DFT results

HSE06+SOC gives As1 In1 O1 Sr1 [P63mc, No. 186] an intrinsic thermopower at 900 K of -475 μV/K. an independent-particle absorption spectrum (r2SCAN, shifted to HSE06's gap) predicts that Ge1 O4 Ti1 [Cmmm, No. 65] has a calculated blueshift of the optical absorption onset from the electronic band gap of 0.70 eV, a birefringence at 589 nm of 0.168 and a 589 nm refractive index of 2.27. HSEsol predicts that FeV2O4 [Fd-3m] has an enthalpy of formation of -2.5 eV/atom. r2SCAN+rVV10 gives Pb2NiN2 [Fmmm] a net magnetization of 0.0 μB per atom. r2SCAN gives Ag4 Ca3 In1 [P4/mmm, No. 123] a mean Bader effective charge QB of Ca of 1.35 e, a mean Bader effective charge QB of Ag of -1.01 e and a mean Bader effective charge QB of In of -0.02 e. r2SCAN+U predicts that Bi1 Cu2 O6 P1 [Pnma, No. 62] has a net magnetization of 0.0 μB per atom. HSE06 gives Co1 Mg1 Ni1 O4 [Imma, No. 74] a largest sphere-integrated Ni moment magnitude of 0.89 μB. r2SCAN+SOC gives Co1 In1 Pd1 Sc1 [F-43m, No. 216] a MCA constant of -0.44 MJ/m³. r2SCAN gives Mo2 W1 [I4/mmm, No. 139] an ε2^inter(3 eV) of 25 and an ε2^inter(5 eV) of 27. r2SCAN shifted to the HSE06 gap predicts that lithium orthogermanate [Cmcm, No. 63] has a refractive index n (λ → ∞) of 1.65, an optical permittivity ε_opt of 2.74, a 589 nm refractive index of 1.67, a Δn(λ → ∞) of 0.038, a birefringence at 589 nm of 0.040 and an Abbe coefficient of 56. r2SCAN predicts that Cu2 Mg4 Y1 [Cmmm, No. 65] has a mean Bader effective charge QB of Y of 1.67 e, a mean Bader effective charge QB of Mg of 0.91 e and a mean Bader effective charge QB of Cu of -2.65 e. r2SCAN predicts that CrNi15Ge4 [P4/mmm] has a spontaneous magnetization of 0.087 T and a spin polarization ratio at the Fermi level of 41 %. r2SCAN+rVV10 with HSE06 band edges predicts that a Nb monovacancy in Nb1 S4 [C2/c, No. 15] (in the growth limit that most favours this defect) (remark: further charges may be stable; From another starting structure this defect rearranged the whole cell, so a lower form exists, its energies are upper limits, and its levels may be wrong) has a defect formation energy at the valence band maximum (q = +1) of 1.29 eV, a defect formation energy at the valence band maximum (q = 0) of 1.24 eV, a defect formation energy at the valence band maximum (q = -1) of 2.00 eV, a defect formation energy at the valence band maximum (q = -2) of 3.36 eV and a defect formation energy at the valence band maximum (q = -3) of 5.22 eV. r2SCAN predicts that Au4 Ga1 In3 Sr2 [P-4m2, No. 115] has a Sr 4d partial density of states at the Fermi level per eV per Sr atom of 0.51, an Au 5d partial density of states at the Fermi level per eV per Au atom of 0.085, an In 5s partial density of states at the Fermi level per eV per In atom of 0.057, an In 5p partial density of states at the Fermi level per eV per In atom of 0.58, a Ga 4s partial density of states at the Fermi level per eV per Ga atom of 0.061 and a Ga 4p partial density of states at the Fermi level per eV per Ga atom of 0.50. r2SCAN predicts that Ge2 Ir3 [Cmcm, No. 63] has a 400–700 nm absorption cross section per volume of a sphere in water in the small-particle limit of 11 μm²/μm³ and a 700–1350 nm absorption cross section per volume of a sphere in water in the small-particle limit of 4.2 μm²/μm³. HSE06 gives Te in place of Ge or Si at the interface of Si0.5Ge0.5 on Si(001) (1.69×10¹⁴ per cm²) (remark: the alloy is an ordered stand-in) a solute segregation energy ΔE_seg referenced to a bulk-like site in Si of -0.04 eV, a ΔE_seg (Si0.5Ge0.5 bulk → interface) of -0.07 eV and a relative solute energy in bulk Si0.5Ge0.5 (solute in bulk Si taken as zero) of 0.04 eV.